AuCl (gold(I) chloride) in I4₁/amd, No. 141, O(Cl) by r2SCAN+rVV10 with HSE06 band edges -> E(0/1-) - E_VBM 0.91 eV, E_CBM - E(0/1-) 1.24 eV
Mg₃Pt₂ in Immm, No. 71 by DFT (r2SCAN) -> density of states at the Fermi level 0.31 per eV per atom
2D heterostructure GeH/PbI₂ by r2SCAN+rVV10 -> binding energy per unit area 6.59 meV Å⁻², interface spacing 2.855 Å, interfacial dipole 0.034 eV
Mn₁₅Co₄Ga in P4/mmm, No. 123 by DFT (r2SCAN) -> volume dependence of the magnetic moment, ∂ln m/∂ln V 0.73, incompressibility K 100 GPa
ZrGe₂O₆ in P-31m, No. 162 by hybrid DFT (HSE06) -> electron complexity factor (HSE06) 6.8, m_e* (HSE06, lightest direction) 0.95 m₀, HSE06 electron effective mass along the heaviest direction 1.23 m₀, min[E_CB2(k) − E_CB1(k)] for k near the CBM (HSE06) 0.03 eV, assured Fermi surface complexity factor for electrons from HSE06 4.1, assured m*_DOS,e (HSE06) 2.74 m₀
brannerite-type copper metavanadate in C2/m, No. 12 by r2SCAN and HSE06 -> static ε_r 14
cubic TbHg(110)/trigonal Ni₂In₃(01-11), fit 3 by r2SCAN+rVV10 -> ideal work of separation 2.00 J m⁻², shortest nearest-neighbour distance across the interface 2.54 Å, work function difference (film minus the substrate) -0.577 eV
AgCuIn₂Te₄ in I-4, No. 82, hole carriers by HSE06+SOC -> largest ratio of power factor to scattering time at 300 K 5.1 ×10¹⁰ W/(m K² s), largest ratio of power factor to scattering time at 600 K 14 ×10¹⁰ W/(m K² s), largest ratio of power factor to scattering time at 900 K 30 ×10¹⁰ W/(m K² s)
ordered HgS₀.₂Se₀.₆Te₀.₂ in R3m, No. 160 by DFT (PBEsol) (remark: metallic, and in good metals electrons carry most of the heat; the lattice part leaves out scattering by electrons, so may be too high) -> frequency of the lowest Γ-point optical mode (negative values denote imaginary frequencies) 15.33 cm⁻¹, average lattice thermal conductivity at 300 K 0.626 W/m·K, lattice thermal conductivity perpendicular to the c axis at 300 K 0.660 W/m·K, directionally averaged lattice thermal conductivity at 300 K without isotope scattering 0.627 W/m·K
LuCrF₆ in Fm-3m, No. 225 by hybrid DFT (HSE06) -> maximum absolute local magnetic moment on Cr (atomic-sphere integration) 2.43 μB
CsAgHgSe2 in Cmme by r2SCAN+rVV10 shifted to the HSE06 gap -> RI (long-wavelength limit) 2.48, high-frequency dielectric constant ε_∞ 6.15, index of refraction at 589 nm 2.77, static electronic birefringence 0.042, Δn(589 nm) 0.157, photon energy hν at the 1 per micron onset of direct absorption 2.40 eV
Y₃ZrPt₁₂(001) slab in P4/mmm, No. 123 by DFT (r2SCAN) -> γ_surf 1.9 J m⁻²
La₇NiRh₄ in Cm, No. 8 by DFT (r2SCAN) (remark: metallic, and in good metals electrons carry most of the heat) -> bulk-to-shear modulus ratio 3.84, compressional wave velocity 3.23 km/s, transverse wave speed c_T 1.42 km/s, average elastic wave velocity v_m 1.60 km/s, Debye temperature (Θ_D) 158 K, minimum lattice thermal conductivity 0.37 W/m·K
IrIn₂BiO₈ in Cmmm, No. 65, +1.6% equibiaxial strain in (001) by BEEF-vdW -> near-Fermi-level density of states (DOS, window half-width ≈ 0.4 eV) 0.208 states/eV per atom, spin polarisation in the vicinity of the Fermi level 19.90 %, maximum spin magnetic moment on a single atom 1.003 μB
BaMn₃As₃ in P6₃/m, No. 176 by DFT (r2SCAN) -> mean Bader atomic volume of barium 27.5 Å³, mean Bader atomic volume of manganese 12.7 Å³, mean Bader atomic volume of arsenic 29.7 Å³
PbV(PO₄)₂ in C2/m, No. 12 by r2SCAN+U -> net spin moment 0.0 μ_B/atom
MgSn₃O₄ in P4mm, No. 99 by r2SCAN+rVV10 -> conduction-band effective mass 0.44 m₀
AuScS₂ in R-3m, No. 166 by DFT (r2SCAN) -> E_form -1.4 eV/atom
Fe₂GaVO₆ in R3, No. 146 by r2SCAN+U -> K_0 221 GPa
Ca₂RuPt₃Si₄ in P-4m2, No. 115 by rMS-RPBEl -> near-Fermi-level density of states (DOS, window half-width ≈ 0.4 eV) 0.364 states/eV per atom
Li₂CdSn in Fm-3m, No. 225 by DFT (r2SCAN) -> modulus of elasticity in shear 17.1 GPa, tensile modulus 44.9 GPa, lateral contraction ratio ν 0.31, crystallographic density D_x 5.47 g/cc, incompressibility K 40.0 GPa, A^U 15
Zr₅Co₂Bi in I4/mcm, No. 140 by DFT (r2SCAN) -> Zr 4d electron count per atom (filled states) 3.1, band center ε_4d − E_F of occupied Zr states -1.84 eV, Co 3d electron count per atom (filled states) 7.8, band center ε_3d − E_F of occupied Co states -2.03 eV, Bi 6s electron count per atom (filled states) 1.6, band center ε_6s − E_F of occupied Bi states -11.73 eV
Ta₆V₃Ni₃C₂ in Imm2, No. 44 by DFT (r2SCAN) -> Ta 5d electron count per atom (filled states) 4.0, band center ε_5d − E_F of occupied Ta states -2.72 eV, V 3d electron count per atom (filled states) 4.0, band center ε_3d − E_F of occupied V states -1.85 eV, Ni 3d electron count per atom (filled states) 8.7, band center ε_3d − E_F of occupied Ni states -2.54 eV
LaPo (lanthanum polonide) in Fm-3m, No. 225 by DFT (r2SCAN) -> volume 37 Å3/atom